{"compound": "Al4Au4LaSc2Y", "space_group": "C2/m", "method": "r2SCAN", "⟨dNN⟩ (Al site, 3-fold coordination) [angstrom]": 2.584}